First-principles data

formula  symmetry  system  theory  remark  result
CsKZrS3  C2/c  S vacancy, site 4e at 0 0.79 0.25  r2SCAN+rVV10 with HSE06 band edges  further charges may be stable  number of unpaired electrons in the +2 charge state 0.00; number of unpaired electrons in the +1 charge state 1; number of unpaired electrons in the 0 charge state 2
KCo2Cr3S8  C2/m, no. 12  -  r2SCAN meta-GGA  -  K 3p orbital occupancy per atom 6.0; normalized first moment of the occupied K 3p projected density of states about the VBM -13.93 eV; Co 3d orbital occupancy per atom 7.7; normalized first moment of the occupied Co 3d projected density of states about the VBM -1.65 eV; Cr 3d orbital occupancy per atom 4.8; normalized first moment of the occupied Cr 3d projected density of states about the VBM -2.21 eV
MoPt2-type WPt2  -  -  r2SCAN meta-GGA  -  volume 15.2 Å³ per atom
Pnma CaTiO3(010) on I-42d ZnSnP2(100)  -  -  r2SCAN+rVV10 with HSE06 band edges  -  valence band offset Ev(CaTiO3) − Ev(ZnSnP2) -2.44 eV; conduction band offset Ec(CaTiO3) − Ec(ZnSnP2) -0.228 eV